Calculated properties

## orthorhombic MgSiN$_2$ (No. 33)
r2SCAN results
CBM shift per unit temperature at room temperature excluding lattice expansion: -0.26 meV/K
zero-point renormalization of the conduction band minimum at fixed lattice parameters: -190 meV
CB edge energy shift ΔE$_c$ at room temperature excluding lattice expansion: -227 meV